Simulation summary

formula; symmetry; method; result
Ir6TaW; P-6m2; r2SCAN meta-GGA; "conventional cell volume (8 atoms) 117.6 Å³; volume per atom 14.70 Å³"
CuSiO3·H2O; R-3; PBEsol, at 300 K with vibrations, on the crystal relaxed again in that; "unit cell volume (hexagonal axes) 1437 Å³; number of atoms in the cell 144; volume per atom 9.980 Å³"
A15 GeMo3; Pm-3n; DFT-LDA; "cell volume V (8 atoms) 116.5 Å³; volume per atom 14.56 Å³"
AlKP2Rb2; Ibam; r²SCAN+rVV10; volume of the conventional unit cell (24 atoms) 712.8 Å³